DFT results

* Hf2CuN (Cmcm): DFT-PBEsol total spin moment 0.00 μB/formula unit
* ThTaN<sub>3</sub> (Pmn2<sub>1</sub>): DFT-PBEsol total spin moment 0.00 μB/formula unit
* BeSiAs<sub>2</sub> (Pmc2<sub>1</sub>): DFT-r2SCAN total spin moment 0.00 μB/formula unit
* rock-salt ZnO (Fm-3m): PBE0 total spin moment 0.00 μB/formula unit
* NdTe2 (P4/nmm): rMS-RPBEl (remark: other calculations of this phase find no net moment) total spin moment 3.20 μB/formula unit
* PdGa<sub>2</sub> (Fm-3m): DFT (LDA) total spin moment 0.00 μB/formula unit
* Tl<sub>2</sub>CaTe<sub>2</sub> (R-3m): r²SCAN+rVV10 total spin moment 0.00 μB/formula unit
* MnCu<sub>4</sub>Cd<sub>5</sub> (P4/mmm): rSCAN (remark: another spin order may be lower) total spin moment 3.96 μB/formula unit
* MnNi<sub>2</sub> (I4<sub>1</sub>/amd): r²SCAN+rVV10 total spin moment 4.87 μB/formula unit
* HfTiN (Cmmm): DFT-r2SCAN total spin moment 0.00 μB/formula unit
* CeTa<sub>4</sub>B<sub>4</sub> (Immm): DFT-PBE total spin moment 0.00 μB/formula unit
* ErZrC<sub>2</sub> (R-3m): DFT-r2SCAN (remark: another spin order may be lower) total spin moment 2.98 μB/formula unit